strontium subnitride [R-3m] was studied in r²SCAN, where its unit-cell volume (hexagonal axes) equals 268.1 Å³ and its number of atoms in the cell equals 9.
tetragonal silicon disulfide was studied in LDA, where its unit-cell volume equals 245.1 Å³ and its number of formula units Z equals 4.